Calculated properties

Calculations on CeRhGe [No. 62] with r²SCAN yield a cerium 5d density of states at the Fermi energy per eV per cerium atom of 0.23, a cerium 4f density of states at the Fermi energy per eV per cerium atom of 0.70, a rhodium 4d density of states at the Fermi energy per eV per rhodium atom of 0.22, a germanium 4s density of states at the Fermi energy per eV per germanium atom of 0.007 and a germanium 4p density of states at the Fermi energy per eV per germanium atom of 0.16.
Calculations on Mg3Pt12Sn [No. 123] with r²SCAN yield a platinum 5d density of states at the Fermi energy per eV per platinum atom of 0.87, a tin 5s density of states at the Fermi energy per eV per tin atom of 0.047 and a tin 5p density of states at the Fermi energy per eV per tin atom of 0.12.
With r²SCAN+rVV10, we obtain for Ta2RhSe6 [C2/m] a rhodium 4d density of states at the Fermi energy per eV per rhodium atom of 0.54, a tantalum 5d density of states at the Fermi energy per eV per tantalum atom of 0.54 and a selenium 4p density of states at the Fermi energy per eV per selenium atom of 0.15.
With r²SCAN, we obtain for CuCo3Pd2Se8 [No. 160] a copper 3d density of states at the Fermi energy per eV per copper atom of 0.29, a cobalt 3d density of states at the Fermi energy per eV per cobalt atom of 0.57, a palladium 4d density of states at the Fermi energy per eV per palladium atom of 0.44 and a selenium 4p density of states at the Fermi energy per eV per selenium atom of 0.46.
With r²SCAN, we obtain for PrCo2Al8 [Pbam] a praseodymium 5d density of states at the Fermi energy per eV per praseodymium atom of 0.62, a cobalt 3d density of states at the Fermi energy per eV per cobalt atom of 0.63 and an aluminum 3p density of states at the Fermi energy per eV per aluminum atom of 0.19.
With r²SCAN, we obtain for Lu3As2Se [No. 164] a lutetium 5d density of states at the Fermi energy per eV per lutetium atom of 0.36, a lutetium 4f density of states at the Fermi energy per eV per lutetium atom of 0.001, an arsenic 4s density of states at the Fermi energy per eV per arsenic atom of 0.002, an arsenic 4p density of states at the Fermi energy per eV per arsenic atom of 0.057 and a selenium 4p density of states at the Fermi energy per eV per selenium atom of 0.046.
Calculations on Ni3RhSe4 [No. 215] with r²SCAN yield a nickel 3d density of states at the Fermi energy per eV per nickel atom of 0.78, a rhodium 4d density of states at the Fermi energy per eV per rhodium atom of 1.00 and a selenium 4p density of states at the Fermi energy per eV per selenium atom of 0.56.
Calculations on CaPd3 [I4/mmm] with r²SCAN yield a calcium 3d density of states at the Fermi energy per eV per calcium atom of 0.11 and a palladium 4d density of states at the Fermi energy per eV per palladium atom of 0.73.
With r²SCAN, we obtain for CuPdSe [No. 12] a copper 3d density of states at the Fermi energy per eV per copper atom of 0.24, a palladium 4d density of states at the Fermi energy per eV per palladium atom of 0.55 and a selenium 4p density of states at the Fermi energy per eV per selenium atom of 0.65.
With r²SCAN, we obtain for Hf3Zr3CuSb2 [No. 189] a hafnium 5d density of states at the Fermi energy per eV per hafnium atom of 0.85, a zirconium 4d density of states at the Fermi energy per eV per zirconium atom of 1.25, a copper 3d density of states at the Fermi energy per eV per copper atom of 0.34, an antimony 5s density of states at the Fermi energy per eV per antimony atom of 0.013 and an antimony 5p density of states at the Fermi energy per eV per antimony atom of 0.096.
With r²SCAN, we obtain for Ru2AgZn9 [No. 123] a ruthenium 4d density of states at the Fermi energy per eV per ruthenium atom of 0.99, a silver 4d density of states at the Fermi energy per eV per silver atom of 0.030 and a zinc 3d density of states at the Fermi energy per eV per zinc atom of 0.008.
With r²SCAN, we obtain for Mg6Ga8Al [No. 148] a gallium 4s density of states at the Fermi energy per eV per gallium atom of 0.10, a gallium 4p density of states at the Fermi energy per eV per gallium atom of 0.47 and an aluminum 3p density of states at the Fermi energy per eV per aluminum atom of 0.41.
With r²SCAN, we obtain for Mn3Fe [No. 65] a manganese 3d density of states at the Fermi energy per eV per manganese atom of 0.45 and an iron 3d density of states at the Fermi energy per eV per iron atom of 0.73.
Calculations on Ca5Ge2P [No. 55] with r²SCAN yield a calcium 3d density of states at the Fermi energy per eV per calcium atom of 0.072, a germanium 4s density of states at the Fermi energy per eV per germanium atom of 0.006, a germanium 4p density of states at the Fermi energy per eV per germanium atom of 0.33 and a phosphorus 3p density of states at the Fermi energy per eV per phosphorus atom of 0.011.
Calculations on Ba3Pd4Al2 [No. 12] with r²SCAN yield a barium 5d density of states at the Fermi energy per eV per barium atom of 0.59, a palladium 4d density of states at the Fermi energy per eV per palladium atom of 0.16 and an aluminum 3p density of states at the Fermi energy per eV per aluminum atom of 0.64.
Calculations on Sr2Ag2Zn3 [No. 12] with r²SCAN yield a strontium 4d density of states at the Fermi energy per eV per strontium atom of 0.75, a silver 4d density of states at the Fermi energy per eV per silver atom of 0.038 and a zinc 3d density of states at the Fermi energy per eV per zinc atom of 0.007.
Calculations on Ti7GaN2 [No. 225] with r²SCAN yield a titanium 3d density of states at the Fermi energy per eV per titanium atom of 0.95, a gallium 4s density of states at the Fermi energy per eV per gallium atom of 0.004, a gallium 4p density of states at the Fermi energy per eV per gallium atom of 0.11 and a nitrogen 2p density of states at the Fermi energy per eV per nitrogen atom of 0.057.
With r²SCAN, we obtain for Ta5NiRu6 [No. 71] a tantalum 5d density of states at the Fermi energy per eV per tantalum atom of 0.48, a nickel 3d density of states at the Fermi energy per eV per nickel atom of 0.52 and a ruthenium 4d density of states at the Fermi energy per eV per ruthenium atom of 0.44.
Calculations on RaCe2EuO6 [No. 26] with r²SCAN yield a radium 6d density of states at the Fermi energy per eV per radium atom of 0.022, a cerium 5d density of states at the Fermi energy per eV per cerium atom of 0.014, a cerium 4f density of states at the Fermi energy per eV per cerium atom of 3.56, a europium 5d density of states at the Fermi energy per eV per europium atom of 0.036, a europium 4f density of states at the Fermi energy per eV per europium atom of 3.63 and an oxygen 2p density of states at the Fermi energy per eV per oxygen atom of 0.009.
Calculations on Y4CuTeSe2 [P2/m] with r²SCAN+rVV10 yield an yttrium 4d density of states at the Fermi energy per eV per yttrium atom of 0.88, a copper 3d density of states at the Fermi energy per eV per copper atom of 0.075, a tellurium 5s density of states at the Fermi energy per eV per tellurium atom of 0.004, a tellurium 5p density of states at the Fermi energy per eV per tellurium atom of 0.093 and a selenium 4p density of states at the Fermi energy per eV per selenium atom of 0.099.
With r²SCAN, we obtain for Ba8RhPd2Pt [No. 65] a barium 5d density of states at the Fermi energy per eV per barium atom of 0.41, a rhodium 4d density of states at the Fermi energy per eV per rhodium atom of 0.098, a palladium 4d density of states at the Fermi energy per eV per palladium atom of 0.026 and a platinum 5d density of states at the Fermi energy per eV per platinum atom of 0.032.
Calculations on SrMgIrZn [No. 160] with r²SCAN yield a strontium 4d density of states at the Fermi energy per eV per strontium atom of 0.51, an iridium 5d density of states at the Fermi energy per eV per iridium atom of 0.52 and a zinc 3d density of states at the Fermi energy per eV per zinc atom of 0.015.
With r²SCAN, we obtain for Ba2Ag5Ge3 [P-4m2] a barium 5d density of states at the Fermi energy per eV per barium atom of 0.40, a silver 4d density of states at the Fermi energy per eV per silver atom of 0.048, a germanium 4s density of states at the Fermi energy per eV per germanium atom of 0.093 and a germanium 4p density of states at the Fermi energy per eV per germanium atom of 0.42.
With r²SCAN, we obtain for Mn3Co8Si5 [Pm-3m] a manganese 3d density of states at the Fermi energy per eV per manganese atom of 0.21, a cobalt 3d density of states at the Fermi energy per eV per cobalt atom of 0.16 and a silicon 3p density of states at the Fermi energy per eV per silicon atom of 0.14.